LDA predicts that Ba₂MgS₃ [P-3m1, trigonal] has a volume of the conventional unit cell of 155.2 Å³ and a number of atoms in the cell of 6.
optB88-vdW predicts that MgSnAsSb [R3m, rhombohedral] has a volume of the conventional unit cell (hexagonal axes, Z = 3) of 377.5 Å³.
r2SCAN predicts that Sn4SiGe3 [Pmm2] has a volume of the conventional unit cell of 226.4 Å³ and a number of formula units Z of 1.
PBE predicts that ZrTa₂TiSi₄ [Pmm2, orthorhombic] has a volume of the conventional unit cell of 128.9 Å³, a number of atoms in the cell of 8 and a volume per atom of 16.11 Å³.
PBE predicts that ErTiFe₈Co₃ [Imm2, orthorhombic] has a volume of the conventional unit cell of 331.8 Å³ and a number of formula units Z of 2.
TPSS gives epsilon-tantalum nitride [P-62m, hexagonal] a volume of the conventional unit cell (6 atoms) of 69.00 Å³ and a volume per atom of 11.50 Å³.
PBEsol gives Ta₃As₂O₁₀F [C2, monoclinic] a volume of the conventional unit cell of 472.6 Å³, a number of atoms in the cell of 32 and a volume per atom of 14.77 Å³.
r2SCAN predicts that BaP3 [C2/m] has a volume of the conventional unit cell (Z = 4) of 399.2 Å³.
PBEsol gives NbIr₃ [P6₃/mmc, hexagonal] a volume of the conventional unit cell of 116.9 Å³ and a number of formula units Z of 2.
r2SCAN+D3(BJ) predicts that carbon tetrafluoride phase II (remark: doubtful: two programs disagree under rVV10) has a volume of the conventional unit cell (Z = 4) of 253.4 Å³.
r2SCAN-L gives YCdCu [I4mm] a volume of the conventional unit cell (6 atoms) of 125.4 Å³.
PET-OMat-S+D3(BJ) (machine-learned potential) predicts that Mg₂PN₃ [Cmc2₁, orthorhombic] has a volume of the conventional unit cell of 257.3 Å³, a number of formula units Z of 4 and a volume per atom of 10.72 Å³.
PET-OMat-S (machine-learned potential) gives WRh₂Ni [I4/mmm, tetragonal] a volume of the conventional unit cell of 109.4 Å³, a number of formula units Z of 2 and a volume per atom of 13.67 Å³.
r2SCAN+rVV10 gives La₂MgSiN₄ [P3₁21, trigonal] a volume of the conventional unit cell of 352.1 Å³, a number of formula units Z of 3 and a volume per atom of 14.67 Å³.
PBEsol gives Ni₅AgAu₂In₁₆ [I222, orthorhombic] a volume of the conventional unit cell of 926.4 Å³, a number of atoms in the cell of 48 and a volume per atom of 19.30 Å³.
PET-OMat-S (machine-learned potential) predicts that Ge3Si3C2 [P3m1] has a volume of the conventional unit cell of 125.6 Å³ and a number of atoms in the cell of 8.